Simulation summary

Formula	Symmetry	Functional	Heat capacity Cv at 50 K [J/(mol K)]	Heat capacity Cv at 100 K [J/(mol K)]	Heat capacity Cv at 200 K [J/(mol K)]	Heat capacity Cv at 298 K [J/(mol K)]	Heat capacity Cv at 600 K [J/(mol K)]	Heat capacity Cv at 1000 K [J/(mol K)]	measured
MnGaB	Cmmm	r2SCAN meta-GGA	11.4	30.0	49.8	59.7	69.9	72.9	-
PdS2O7	P21/c	r2SCAN meta-GGA	34	74	127	161	212	234	-
BaCaSi	Pnma	r2SCAN meta-GGA	29.4	53.7	68.1	71.7	74.1	74.4	-
Bi₂MnS₄	Fd-3m	r²SCAN+rVV10	59.5	113.4	153.3	164.5	172.2	173.6	-
SrMo₂O₅(SeO₃)₂	P-1	r²SCAN+rVV10	58	141	242	296	363	384	-
RbFeCl₃	C2/c	r²SCAN+U	54.5	90.5	113.5	119.5	123.5	124.0	-
Ba₂WO₃F₄	Cc	r2SCAN meta-GGA	57	120	183	209	236	244	-
InAl₄S₇	Pmn2₁	r2SCAN meta-GGA	64	133	218	256	287	295	-
ScRuP	P-62m	r2SCAN meta-GGA	11.4	33.6	58.2	66.3	72.6	74.1	-
Cs₆Cr₂O₇	P2₁/c	r²SCAN+U	148	226	292	322	357	368	-
AlVMoO₇	Pnma	r2SCAN meta-GGA	25	69	136	174	222	238	-
powellite (CaMoO₄)	-	r2SCAN meta-GGA	17.4	51.6	91.8	112.2	136.8	144.6	heat capacity 114.3 J/(mol K) (single crystal, 298 K)
K₂Li₃FeO₄	P2₁/c	r²SCAN+U	31	83	158	197	234	243	-
BaBiO2Cl	Cmcm	r2SCAN meta-GGA	40.5	70.0	98.5	110.5	120.5	123.0	-
Ba₂GaNbO₆	Fm-3m	r2SCAN meta-GGA	33	92	168	203	236	244	-
full-Heusler ScCo₂Sn	-	r2SCAN meta-GGA	18.8	56.8	85.2	92.8	98.0	99.2	-
tetragonal Fe3B	I-4	r2SCAN meta-GGA	10.0	37.2	70.4	84.0	95.2	98.0	-
triclinic NaTiSi₂O₆	-	r²SCAN+U	16	59	127	166	219	237	-
CuCdAlTe3	Cm	r²SCAN+rVV10	64.2	106.8	135.0	142.2	147.6	148.8	-
La₂BiInO₇	Imma	r2SCAN meta-GGA	43	108	189	226	261	270	-
HoPdZn	P-62m	r2SCAN meta-GGA	36.3	60.3	70.8	72.9	74.4	74.7	-
Ba₃Se₂S	P-3m1	r²SCAN+rVV10	73.8	120.6	141.0	145.8	148.8	149.4	-
BaCo₂Ge₂	I4/mmm	r2SCAN meta-GGA	41.0	81.0	109.5	117.5	123.0	124.0	-
W₅Ge₃	I4/mcm	r2SCAN meta-GGA	65.6	132.8	176.8	188.8	196.8	198.4	-
olivine-type Mg₂GeS₄	-	r2SCAN meta-GGA	28.0	80.5	135.8	154.7	169.4	172.9	-
Cs₂SnI₆ double perovskite	-	r²SCAN+rVV10	162.0	202.5	218.7	221.4	224.1	224.1	-
Ba2H2Se	P-3m1	r²SCAN+rVV10	42.5	64.0	81.5	95.5	114.5	120.5	-
Ba₂ZrTiO₆	Fm-3m	r2SCAN meta-GGA	38	98	173	206	236	245	-
ordered ZnSe₀.₅S₀.₅	P-4m2	r2SCAN meta-GGA	14.0	29.2	42.4	46.2	49.0	49.6	-
Sr4Al6O12S	I-43m	r2SCAN meta-GGA	87	191	329	412	518	552	-
CuCo₄AlSe₈	F-43m	r2SCAN meta-GGA	67	185	288	319	342	346	-
La₂GeS₅	P2₁/c	r2SCAN meta-GGA	53.6	114.4	165.6	182.4	195.2	197.6	-